LaAl2Si2 (P-3m1) / vdW-DF-cx / unit cell volume: 107.2 Å³ / number of formula units Z: 1
Bi$_2$Fe (I4/mcm, tetragonal) / DFT-r2SCAN / unit cell volume (12 atoms): 285.1 Å³
GaHg$_2$CuTeS$_3$ (P1, triclinic) / DFT-PBEsol / unit cell volume (8 atoms): 188.0 Å³ / volume per atom: 23.50 Å³
MoTi$_2$C$_3$ (Pnma, orthorhombic) / DFT-PBEsol / unit cell volume (Z = 4): 238.0 Å³
Ga2Al3Sb5 (Imm2) / DFT (LDA) / unit cell volume: 562.2 Å³ / number of formula units Z: 2
Ni$_3$Sb (Pm$\bar{3}$m, cubic) / DFT-r2SCAN / unit cell volume (4 atoms): 50.36 Å³ / volume per atom: 12.59 Å³
VSi$_2$ (I4/mmm, tetragonal) / DFT (LDA) / unit cell volume: 73.96 Å³ / number of formula units Z: 2
TaTe$_4$ (P4/mcc, tetragonal) / LAK / unit cell volume (10 atoms): 319.5 Å³
Fe$_3$Co$_3$LiGe$_4$ (R3m, rhombohedral) / DFT-PBE / unit cell volume (hexagonal axes): 415.9 Å³ / number of atoms in the cell: 33
AlCo (R$\bar{3}$m, rhombohedral) / DFT-PBEsol / unit cell volume (hexagonal axes, Z = 3): 71.78 Å³ / volume per atom: 11.96 Å³
Ga$_6$InAs$_7$ (I$\bar{4}$m2, tetragonal) / BEEF-vdW / unit cell volume: 699.1 Å³ / number of atoms in the cell: 28
AlNiCo$_7$Ta$_3$ (P3m1, trigonal) / PET-OMat-S (machine-learned potential) / unit cell volume (Z = 1): 149.6 Å³
Nb$_5$As$_6$ (P6$_3$/mcm, hexagonal) / PET-OMat-S (machine-learned potential) / unit cell volume: 419.3 Å³ / number of formula units Z: 2
LiNpO$_6$As (P$\bar{1}$, triclinic) / DFT-r2SCAN / unit cell volume: 257.0 Å³ / number of atoms in the cell: 18 / volume per atom: 14.28 Å³
MoK$_3$OHS$_4$ (Pmn2$_1$, orthorhombic) / r2SCAN+rVV10 / unit cell volume (20 atoms): 482.6 Å³ / volume per atom: 24.13 Å³
Cd2Hg3S2Te3 (Cm) / MACE-MPA-0 (machine-learned potential) / unit cell volume: 652.3 Å³ / number of formula units Z: 2